## TaPd6Sn (P4/mmm)
HSE06 results
D(E) averaged from about 0.2 eV below to about 0.2 eV above E_F: 0.360 states/eV per atom
Voigt–Reuss–Hill shear modulus: 77.43 GPa
E_VRH: 204.1 GPa
elastic stiffness coefficient c11: 274.4 GPa
elastic stiffness coefficient c12: 148.5 GPa
elastic stiffness coefficient c13: 145.0 GPa

## Hf3TiRh2 (P4/mmm)
vdW-DF2 results
D(E) averaged from about 0.2 eV below to about 0.2 eV above E_F: 0.973 states/eV per atom

## W2CuAl (Pmmm), on the lattice of Ti2CuAl
PBEsol results
D(E) averaged from about 0.2 eV below to about 0.2 eV above E_F: 0.654 states/eV per atom
⟨v_F⟩: 4.404 10⁵ m/s
ħω_p (directional average): 5.675 eV
⟨ρλ⟩ (orientational average): 8.620 10⁻¹⁶ Ω m²

## MgScAgNi (F-43m), on the lattice of MgScPdNi
r2SCAN results
D(E) averaged from about 0.2 eV below to about 0.2 eV above E_F: 0.602 states/eV per atom
⟨v_F⟩: 5.755 10⁵ m/s
highest spin moment of any atom: 0.000 Bohr magnetons
ħω_p (directional average): 5.952 eV
⟨ρλ⟩ (orientational average): 8.626 10⁻¹⁶ Ω m²

## TiIrCuAl(110) slab (F-43m), 6.4 Å film
HISS+SOC results
D(E) averaged from about 0.2 eV below to about 0.2 eV above E_F: 0.374 states/eV per atom

## VSn2SSe5 (P3m1), on the lattice of TaSn2SSe5
rev-vdW-DF2 results
D(E) averaged from about 0.2 eV below to about 0.2 eV above E_F: 0.354 states/eV per atom
degree of spin polarisation around E_F: 69.64 %
highest spin moment of any atom: 1.304 Bohr magnetons

## Ta3CrW2C3 (P3m1)
BEEF-vdW results
D(E) averaged from about 0.2 eV below to about 0.2 eV above E_F: 0.412 states/eV per atom

## TaNi6Cd (P4/mmm)
BEEF-vdW results
D(E) averaged from about 0.2 eV below to about 0.2 eV above E_F: 0.915 states/eV per atom

## 6R-TaSe2 (R3m)
rVV10 results
D(E) averaged from about 0.2 eV below to about 0.2 eV above E_F: 0.670 states/eV per atom

## Zr2TiNbN4 (I4/mmm)
mBEEF results
D(E) averaged from about 0.2 eV below to about 0.2 eV above E_F: 0.428 states/eV per atom

## ZrCu3S4 (P-43m)
HSE06 results
remark: doubtful: the average over energy may be far from the value at the Fermi level itself, and can even change the other way
D(E) averaged from about 0.2 eV below to about 0.2 eV above E_F: 0.914 states/eV per atom

## ZnSbS (Pmn2_1)
GAM results
D(E) averaged from about 0.2 eV below to about 0.2 eV above E_F: 0.120 states/eV per atom

## Re2SSeTe2 (R3m)
r2SCAN results
D(E) averaged from about 0.2 eV below to about 0.2 eV above E_F: 0.814 states/eV per atom

## ScPtAuCu (Pmmm)
WC results
D(E) averaged from about 0.2 eV below to about 0.2 eV above E_F: 0.654 states/eV per atom
⟨v_F⟩: 3.792 10⁵ m/s

## LuIBr (P2_1/m)
LDA results
D(E) averaged from about 0.2 eV below to about 0.2 eV above E_F: 0.660 states/eV per atom

## CsRbHg2Bi2 (P4mm)
r2SCAN+SOC results
D(E) averaged from about 0.2 eV below to about 0.2 eV above E_F: 0.260 states/eV per atom

## NiS2, (100) film, about 9 Å thick, with O for the outermost S
HSE06 results
D(E) averaged from about 0.2 eV below to about 0.2 eV above E_F: 0.468 states/eV per atom

## W (Pm-3n), (110) surface, 15.1 Å film
r2SCAN results
D(E) averaged from about 0.2 eV below to about 0.2 eV above E_F: 0.722 states/eV per atom

## ZrPdSn (P6_3mc)
r2SCAN results
D(E) averaged from about 0.2 eV below to about 0.2 eV above E_F: 0.254 states/eV per atom
total-energy difference E − E_F-43m: 81.08 meV per atom

## Os4Al3Si (P4/mmm)
LDA results
D(E) averaged from about 0.2 eV below to about 0.2 eV above E_F: 0.568 states/eV per atom

## BaYCuNiO5 (P4mm)
vdW-DF results
D(E) averaged from about 0.2 eV below to about 0.2 eV above E_F: 0.415 states/eV per atom

## Cu3Au-type ScIr3
r2SCAN+rVV10 results
D(E) averaged from about 0.2 eV below to about 0.2 eV above E_F: 0.988 states/eV per atom
⟨v_F⟩: 4.094 10⁵ m/s

## PtPdAgMg (Pmmm)
PBEsol results
D(E) averaged from about 0.2 eV below to about 0.2 eV above E_F: 0.402 states/eV per atom
⟨v_F⟩: 6.555 10⁵ m/s
Voigt–Reuss–Hill shear modulus: 59.70 GPa
E_VRH: 158.2 GPa
ħω_p (directional average): 6.280 eV
⟨ρλ⟩ (orientational average): 10.23 10⁻¹⁶ Ω m²

## Hf2MnIn (P4/mmm)
r2SCAN+SOC results
D(E) averaged from about 0.2 eV below to about 0.2 eV above E_F: 0.319 states/eV per atom

## Ta3PtB4 (Pmmm)
optPBE-vdW results
D(E) averaged from about 0.2 eV below to about 0.2 eV above E_F: 0.414 states/eV per atom

## CaRhZn(110) slab (Pnma), 11.1 Å film
PBEsol results
D(E) averaged from about 0.2 eV below to about 0.2 eV above E_F: 0.461 states/eV per atom

## Ba2PtAu (Amm2)
BEEF-vdW results
D(E) averaged from about 0.2 eV below to about 0.2 eV above E_F: 0.565 states/eV per atom
⟨v_F⟩: 5.141 10⁵ m/s

## Hf2VMo2 (R-3m), +3.6% uniaxial strain along [11-20], other dimensions held
LDA results
D(E) averaged from about 0.2 eV below to about 0.2 eV above E_F: 1.139 states/eV per atom

## MoRhCu4 (F-43m)
r2SCAN-L results
D(E) averaged from about 0.2 eV below to about 0.2 eV above E_F: 0.864 states/eV per atom

## GeSn6C (Amm2)
MS0 results
D(E) averaged from about 0.2 eV below to about 0.2 eV above E_F: 0.282 states/eV per atom

## TaB (Fm-3m), on the lattice of TaC
PBEsol results
D(E) averaged from about 0.2 eV below to about 0.2 eV above E_F: 0.171 states/eV per atom
⟨v_F⟩: 6.791 10⁵ m/s
Voigt–Reuss–Hill shear modulus: 211.8 GPa
E_VRH: 532.5 GPa
elastic stiffness coefficient c11: 830.6 GPa
elastic stiffness coefficient c12: 132.8 GPa

## Sc5FeZn4 (P4/mmm)
r2SCAN results
D(E) averaged from about 0.2 eV below to about 0.2 eV above E_F: 0.678 states/eV per atom
Voigt–Reuss–Hill shear modulus: 51.79 GPa
E_VRH: 130.2 GPa
elastic stiffness coefficient c11: 141.7 GPa
elastic stiffness coefficient c12: 60.23 GPa
elastic stiffness coefficient c13: 69.30 GPa